1. GaO4Sb (space group P21/c, no. 14): r2SCAN volume of the conventional unit cell (12 atoms) 129.8 Å³
2. Zr4Cd (space group C2/m): PBEsol volume of the unit cell (10 atoms) 218.6 Å³
3. Al5Nb3O12 (space group P63/m, no. 176): r2SCAN unit-cell volume (Z = 2) 396.8 Å³
4. MnP-type PtGe (space group Pnma): vdW-DF2 conventional cell volume (Z = 4) 153.2 Å³
5. AlIn5P3Sb3 (space group P3m1, no. 156): PBEsol unit cell volume (12 atoms) 346.5 Å³
6. AlC2Ta3 (space group P63/mmc, no. 194): PBE unit cell volume (12 atoms) 158.9 Å³
7. Mg5Mo2O8 (space group P-3, no. 147): r2SCAN+U cell volume (45 atoms) 459.5 Å³
8. Ga5Ge2 (space group Cmmm): r2SCAN volume of the conventional unit cell 548.8 Å³, number of formula units Z 4
9. B16Cu15IrS32 (space group P-4, no. 81): r2SCANh cell volume V 900.5 Å³, number of formula units Z 1
10. NaLi2P (space group Fm-3m): r2SCAN unit cell volume (Z = 4) 240.1 Å³, volume per atom 15.00 Å³
11. Cu2CdTiSe4 (space group Pmm2): PET-MAD-S 1.6 (machine-learned potential) unit cell volume 186.7 Å³, number of atoms in the cell 8
12. C2CrTa (space group P4/mmm, no. 123): PET-OMat-S (machine-learned potential) unit cell volume (Z = 1) 41.10 Å³
13. Co2SiSn2 (space group P-3m1, no. 164): PBEsol cell volume V 84.40 Å³, number of formula units Z 1
14. RhCo (space group R-3m): PBEsol conventional cell volume (hexagonal axes) 74.04 Å³, number of formula units Z 3
15. GaO6ScSiSr (space group P21/c, no. 14): r2SCAN cell volume V 500.8 Å³, number of formula units Z 4
16. Ir2NiPt (space group I-4m2, no. 119): r2SCAN unit cell volume (8 atoms) 108.7 Å³
17. Ba2Br6Mg (space group P21/c, no. 14): r2SCAN+rVV10 cell volume (Z = 2) 575.6 Å³, volume per atom 31.98 Å³
18. MoNb5 (space group Cmmm, no. 65): r2SCAN conventional cell volume (12 atoms) 210.5 Å³
19. MgSnO2 (space group P4mm): PBE+D3(BJ) unit cell volume (4 atoms) 68.37 Å³
20. CoFeSi (space group P-3m1, no. 164): PBEsol volume of the unit cell (6 atoms) 63.28 Å³
21. MgS4SeZn4 (space group Imm2, no. 44): PET-OMat-S (machine-learned potential) cell volume 428.6 Å³, number of atoms in the cell 20, volume per atom 21.43 Å³
22. Ge3S2Te (space group P-3m1, no. 164): r2SCAN unit cell volume (6 atoms) 131.1 Å³
23. Sc3InGaN5 (space group Imm2): r2SCAN volume of the unit cell (20 atoms) 225.7 Å³
24. C4H9P7 (space group P21/m, no. 11): rVV10 unit cell volume (Z = 2) 594.2 Å³, volume per atom 14.86 Å³
25. CaIrLaRuSn2 (space group Pmm2, no. 25): PET-MAD-S 1.6 (machine-learned potential) unit cell volume (6 atoms) 145.7 Å³
26. Al2Cu4Y3 (space group C2/m, no. 12): LDA volume of the conventional unit cell 322.1 Å³, number of atoms in the cell 18, volume per atom 17.89 Å³
27. RuCuAl6 (space group Fm-3m): PBEsol volume of the conventional unit cell (Z = 4) 457.3 Å³
28. GeTi3 (space group Cmcm, no. 63): r2SCAN unit cell volume (16 atoms) 256.3 Å³
29. MnFe2Al3 (space group P4/mmm): r2SCAN unit-cell volume (6 atoms) 73.11 Å³, volume per atom 12.19 Å³
30. C2TaV2 (space group Immm, no. 71): r2SCAN conventional cell volume (10 atoms) 113.6 Å³
31. Pb3Y5 (space group P63/mcm, no. 193): B3LYP conventional cell volume (Z = 2) 483.5 Å³
32. Mg2WMoN4 (space group Pbcm): r2SCAN cell volume V (32 atoms) 309.4 Å³